Simulation summary

At the band alignment in G0W0 (on r2SCAN's bands) level, the (001) surface of Sr2SnO4 (P42/ncm) shows an E_vac − E_VBM (G0W0, lowest-energy surface) of 6.01 eV and a surface EA (G0W0) of 0.69 eV.